DFT results

Task: estimate the r2SCAN with HSE06 band edges result for a film of crystalline Ag3Mo on HfO2 (remark: a learned potential made the glass; doubtful).
Answer: p-type SBH 3.799 eV

Q: What does r2SCAN+rVV10 with HSE06 band edges give for an YH2 (111) contact to AlN (0001)A, fit 2 (remark: this method failed a lab check: a barrier's change between two metals on one substrate)?
A: The p-type SBH is 3.71 eV.

Task: estimate the r2SCAN with HSE06 band edges result for a film of crystalline NiRe on ZrO2, with 7 interfacial O atoms per nm² (remark: a learned potential made the glass; doubtful).
Answer: p-type SBH 2.92 eV

Q: What does r2SCAN with hybrid band edges give for 4H-SiC covered by Al0.8Nb0.2O1.7 (remark: a learned potential made the glass)?
A: The valence band offset Ev(4H-SiC) − Ev(Al0.8Nb0.2O1.7) is 2.939 eV.

Q: What does r2SCAN+rVV10 with HSE06 band edges give for BiOBr monolayer in contact with VS2 (remark: this method failed a lab check: a barrier's change between two contacts, against spectra)?
A: The p-type SBH is 2.28 eV.

Q: What does r2SCAN with HSE06 band edges give for a film of crystalline AuW on Al2O3, with 4.5 interfacial O atoms per nm² (remark: a learned potential made the glass; doubtful)?
A: The p-type SBH is 3.482 eV.

Task: estimate the r2SCAN with HSE06 band edges result for crystalline W3MoC4 on amorphous Al2O3 with 4.5 O/nm² between them (remark: a learned potential made the glass; doubtful).
Answer: p-type SBH 2.364 eV

Task: estimate the r2SCAN with HSE06 band edges result for a film of Au3Be on Al2O3 (remark: a learned potential made the glass; doubtful).
Answer: p-type SBH 4.038 eV